Formula	Space group	Theory	Remark	Result	measured
RbCo(SO4)2	P-1, No. 2	r2SCAN+U shifted to the HSE06 gap	-	refractive index at long wavelengths 1.77; electronic permittivity 3.15; refractive index at 589 nm 1.90; birefringence at long wavelengths 0.192; birefringence at 589 nm 0.311; onset of direct absorption at 1 per μm 2.74 eV	-
Hf2CTe	P63/mmc, No. 194	DFT-r2SCAN	-	permittivity at 633 nm (ε1) 0.01; permittivity at 633 nm (ε2) 15	-
NiTeF2	R-3m	r2SCAN+U+rVV10	has imaginary modes; may be too low, without LO-TO splitting	highest phonon frequency 456 cm-1	-
Y4MgZnAl2	R-3m	DFT-r2SCAN	-	states at the Fermi level 0.57 per eV per atom	-
Bi2Te3	R3m, No. 160	HSE06+D3(BJ)	-	computed band gap 0.70 eV	Bi2Te3 (R-3m): band gap = 0.15 eV (0 K)
Cr4Ru	I4/m	MACE-MPA-0 (machine-learned potential)	-	elastic constant C44 106.2 GPa; Poisson's ratio (Hill average) 0.285; longitudinal speed of sound in a polycrystal 6.420 km/s; transverse speed of sound in a polycrystal 3.519 km/s; elastic Debye temperature 507.7 K	-
La2IrZn5	Cmcm, No. 63	DFT-r2SCAN	-	electrons per atom (filled shells, La 5d) 2.7; band centre from the Fermi level (filled shells, La 5d) -2.27 eV; electrons per atom (filled shells, La 4f) 0.2; band centre from the Fermi level (filled shells, La 4f) -1.49 eV; electrons per atom (filled shells, Ir 5d) 8.3; band centre from the Fermi level (filled shells, Ir 5d) -2.13 eV	-
Mg4Ag3In	P4/mmm, No. 123	DFT-r2SCAN	-	absorption of a small sphere in water (400 to 700 nm) 8.7 μm²/μm³; absorption of a small sphere in water (700 to 1350 nm) 2.7 μm²/μm³	-
Ni2RuRh2	P-3m1	DFT-r2SCAN	-	colour CIELAB (L*) 91; colour CIELAB (a*) 1; colour CIELAB (b*) 2; colour CIELAB (C*) 2	-
ordered Sr0.25Ca0.75Au	P4/mmm, No. 123	DFT-r2SCAN	-	permittivity at 633 nm (ε1) -4.2; permittivity at 633 nm (ε2) 4.0	-
ordered Mg0.75Zn0.25O	Pmmm, No. 47	r2SCAN+rVV10	-	computed band gap 3.76 eV	-
IrPtZnGa	F-43m, No. 216	DFT-r2SCAN	-	formation energy -0.46 eV/atom	-